DFT results

Ca₇Mg₂₄O₃₂Pb (space group Fmmm, no. 69); r²SCAN0; cell volume V (Z = 4): 2670 Å³
Tl2Pb2Te3 (space group C2/m); r²SCAN+rVV10; cell volume V (14 atoms): 493.4 Å³